Computed values

Q: What does r²SCAN+rVV10 give for CaAlC in R3̄m, rhombohedral?
A: The reflectance (450 nm) is 23 %, the reflectance (550 nm) is 21 %, the reflectance (633 nm) is 22 % and the reflectance (650 nm) is 22 %.